First-principles data

* STe5Ti4 (No. 12), fixed Zr4Te5S cell: r²SCAN nearest-neighbor distance averaged over all atoms 2.632 Å
* GeTa2 (No. 140), (101)-oriented surface, 6.0 Å thick: r²SCAN nearest-neighbor distance averaged over all atoms 2.585 Å, vertical distance between the film's topmost and bottommost nuclei 4.644 Å, minimum interatomic distance 2.535 Å
* As2Pd4Sc (No. 136), (001)-oriented surface, 6.0 Å thick: r²SCAN nearest-neighbor distance averaged over all atoms 2.514 Å, vertical distance between the film's topmost and bottommost nuclei 4.119 Å, minimum interatomic distance 2.461 Å
* Ga2AlP3 (C2), (100) surface, 17.3 Å film: r²SCAN nearest-neighbor distance averaged over all atoms 2.347 Å, vertical distance between the film's topmost and bottommost nuclei 15.82 Å, minimum interatomic distance 2.312 Å
* Sr2MgGa2As4 (C2/m), +3% shear strain between [100] and [010]: r²SCAN nearest-neighbor distance averaged over all atoms 2.637 Å, shortest Mg–neighbor distance in the first coordination shell 2.739 Å, maximum distance from Mg to its first-shell neighbors 3.369 Å
* Ag3La4Pd (No. 25), +1.5% (001) biaxial strain, out-of-plane dimension fixed: r²SCAN nearest-neighbor distance averaged over all atoms 3.085 Å, shortest La–neighbor distance in the first coordination shell 3.053 Å, maximum distance from La to its first-shell neighbors 3.429 Å
* B4V (No. 71), fixed NbB4 cell: r²SCAN nearest-neighbor distance averaged over all atoms 1.972 Å, average distance from the V site to its 12 nearest neighbors 2.320 Å
* AlInO3, (100)-oriented film, about 10 Å thick, orientation given in the ordered crystal's axes, with selenium in place of the outermost oxygen: GGA-PBEsol nearest-neighbor distance averaged over all atoms 1.985 Å, height difference Δz between the highest and lowest atoms 11.35 Å, nearest-neighbour separation between a substitutional atom and the host film 2.500 Å